{"compound": "K2S2O5", "space_group": "P21/m", "system": "-0.75% biaxial strain in the (001) plane", "method": "PBEsol", "lowest optical phonon at the zone centre (negative if imaginary) [cm⁻¹]": 47.71}